Simulation summary

cesium rubidium protactinium fluoride Cs2RbPaF8 [I-4m2, no. 119] | HSE06 hybrid DFT | calculated lowest direct bandgap: 6.76 eV | calculated band gap including spin-orbit coupling: 6.55 eV | calculated SOC-corrected minimum direct gap: 6.55 eV
potassium sodium palladium fluoride KNaPdF6 [P312, no. 149] | r2SCAN meta-GGA | magnitude of e²qQ/h at the Na site: 2.04 MHz | Na NQR frequency ν_NQR (highest line): 1.02 MHz | V_zz(F): 21.5 ×10²¹ V/m² | asymmetry parameter η of the F EFG tensor: 0.07